Simulation summary

According to HSE06, the point defect Mg_i in NiAs-type magnesium telluride (remark: further charges may be stable) has a trap level E_t − E_v (+2/+1) of 1.46 eV, a trap depth E_c − E_t (+2/+1) of 0.05 eV, a trap level E_t − E_v (+1/0) of 1.50 eV and a trap depth E_c − E_t (+1/0) of 0.01 eV.
At the r²SCAN level, Ta2TiO4N2 (space group P4_2/mnm) shows a D_calc of 8.15 g/cm^3, an energy above the lowest-energy combination of other phases of 101 meV/atom and an energy of cohesion of 7.08 eV atom⁻¹.
At the r²SCAN level, PtHgCuO4 (space group Imma) shows a magnitude of the Cu spin magnetic moment with spin-orbit coupling of 0.62 μ_B.
According to r²SCAN, α-Hf2O(PO4)2 (space group C2/m) has a 11 component of the elastic stiffness tensor in Voigt notation of 141 GPa, a 12 component of the elastic stiffness tensor in Voigt notation of 77.9 GPa, a 13 component of the elastic stiffness tensor in Voigt notation of 25.3 GPa, a 22 component of the elastic stiffness tensor in Voigt notation of 416 GPa, a 23 component of the elastic stiffness tensor in Voigt notation of 57.3 GPa and a 33 component of the elastic stiffness tensor in Voigt notation of 151 GPa.
At the r2SCAN+rVV10 level, Ba2AsN2 (space group C2/m) shows a N 2p electron count per atom (filled states) of 3.4 and an occupied N 2p band centre relative to the VBM of -6.94 eV.
According to r2SCAN with HSE06 band edges, the point defect V_O in RhYLa2O6 (space group P2_1/c) (Wyckoff 4e, x = 0.15, y = 0.04, z = 0.26) (remark: further charges may be stable) has a luminescence band width at 300 K for capture of an electron by the defect with charge +1 of 0.53 eV.
At the r²SCAN level, RbVO9S2 (space group P2_12_12_1) shows a mean atoms-in-molecules (AIM) charge on Rb of 0.93 e, a mean atoms-in-molecules (AIM) charge on V of 2.35 e, a mean atoms-in-molecules (AIM) charge on S of 4.07 e and a mean atoms-in-molecules (AIM) charge on O of -1.27 e.
At the vdW-DF3-opt1 level, IrYP (space group P-6m2) shows a Debye temperature from elastic wave velocities of 293.1 K.
According to r²SCAN, Sr3Sc2O6 (space group R-3c) has a formation energy of -3.38 eV atom⁻¹.
According to r2SCAN+rVV10, Ra2H2Te (space group I4/mmm) (T = 300 K) has a percentage ratio of third-order to harmonic forces under classical thermal sampling of 21, a four-phonon percentage of the total scattering rate of heat-carrying phonons of 12 and a percentage contribution of tunneling to thermal conductivity of 3.
According to r2SCAN + SOC, Rh2CoMn (space group P4/mmm) has a spin magnetization of 1.75 T.
At the r²SCAN level, La2OSe2 (space group P2_1/c) (T = 300 K) shows a percentage ratio of third-order to harmonic forces under classical thermal sampling of 16, a four-phonon percentage of the total scattering rate of heat-carrying phonons of 5 and a percentage contribution of tunneling to thermal conductivity of 10.
According to r²SCAN, CuPd2Ni (space group P4/mmm) has a density of states at the Fermi level of 0.67 per eV per atom.
At the r²SCAN level, ScNbW4 (space group F-43m) shows a mean Bader atomic volume of scandium of 10.5 Å³, a mean Bader atomic volume of niobium of 16.4 Å³ and a mean Bader atomic volume of tungsten of 20.0 Å³.
At the HSE06 level, Y2CaSi2S8 (space group Cc) shows a calculated smallest direct gap of 3.78 eV and a calculated E_g (with SOC) of 3.74 eV.
According to HSE06 + SOC, InP/In0.875Ga0.125As0.5625P0.4375 grown on InP(001) has a conduction band discontinuity ΔE_c (positive if higher in In0.875Ga0.125As0.5625P0.4375) of -0.254 eV, a valence band discontinuity ΔE_v (positive if higher in InP) of -0.322 eV, a calculated bandgap of InP of 1.38 eV and a calculated bandgap of In0.875Ga0.125As0.5625P0.4375 of 0.808 eV.
According to r²SCAN, a small electron polaron in GaMg2SbN4 (space group Pmn2_1) (remark: no self-trapped carrier was found) has a polaron stabilization energy of 0.00 eV.
At the r2SCAN+U and HSE06 level, Sr3CoPtO6 (space group C2/c) (remark: has imaginary modes) shows a high-frequency dielectric constant of 4.19, an optical index n of 2.05, a Δn of 0.141, a below-bandgap Fresnel reflectance of 0.118, an electronic part of the polarisability (α_el) of 18.4 Å³ per formula unit and a highest longitudinal-optic (LO) polar mode frequency of 648 cm^-1.
At the r²SCAN level, InPt4Ca2Sb3 (space group P-4m2) shows a N_3d(E_F) of Ca in states/(eV·Ca atom) of 0.37, a N_5d(E_F) of Pt in states/(eV·Pt atom) of 0.36, a N_5s(E_F) of In in states/(eV·In atom) of 0.090, a N_5p(E_F) of In in states/(eV·In atom) of 0.42, a N_5s(E_F) of Sb in states/(eV·Sb atom) of 0.060 and a N_5p(E_F) of Sb in states/(eV·Sb atom) of 0.46.
According to r²SCAN, Al6NbTi5 (space group Immm) has a log-log slope of magnetic moment versus volume of 8.78 and a bulk modulus −V(∂P/∂V) of 120 GPa.
According to HLE16, Tl4C2Te5Se (space group C2) has a hole conductivity effective mass (directional harmonic mean) of 1.010 m_e.
According to r2SCAN+U, Sr4NiO6 (space group R-3c) has an in-plane (ab) hole effective mass of 7.8 m_e and an effective mass of holes in the c direction of 4.3 m_e.
At the r2SCAN+rVV10 with HSE06 band edges level, the point defect Sr_Ag in SnAg2Se3 (space group Imm2) (in the growth limit that most favours this defect) shows an energy of defect formation with the Fermi level at the gap centre of 1.02 eV.
According to r²SCAN, Zn2PtCr (space group Fm-3m) has a N_3d(E_F) of Cr in states/(eV·Cr atom) of 0.30, a N_5d(E_F) of Pt in states/(eV·Pt atom) of 0.12 and a N_3d(E_F) of Zn in states/(eV·Zn atom) of 0.007.
According to r²SCAN, nitrate of potash-IV has an effective hole mass parallel to b of 3.9 m_e, an effective mass of holes in the c direction of 18 m_e and a hole effective mass along a of 21 m_e.
According to HSE06, NpPtKS3 (space group Cmcm) has a calculated E_gap of 0.00 eV.
According to r2SCAN+rVV10, a Fm-3m Pt(100)/Pnma Ir3Si4(100) junction has an interfacial work of separation of 5.05 J/m^2, a d_min (film–substrate) of 2.21 Å and a Φ(Pt) − Φ(Ir3Si4) of 1.25 eV.
According to r²SCAN, Ba4P2O (space group Cmce) has an E_g (r2SCAN, no SOC) of 1.24 eV.
According to HSE06 with r2SCAN's spin-orbit shift, the LaOBr/BiOI vdW heterojunction has a calculated bandgap of BiOI of 2.01 eV and a calculated bandgap of LaOBr of 5.54 eV.
According to r²SCAN, Ba6Au5As (space group Immm) has a C_abs/V of a small sphere in water (400–700 nm) of 27 μm²/μm³ and a C_abs/V of a small sphere in water (700–1350 nm) of 11 μm²/μm³.
According to r2SCAN+U+rVV10, double perovskite FeAgCs2Br6 has a largest sphere-integrated spin magnetic moment of 3.94 μ_B.
At the r2SCAN+rVV10 level, Au2NiAs2 (space group P2/m) shows a formation energy of -0.15 eV atom⁻¹.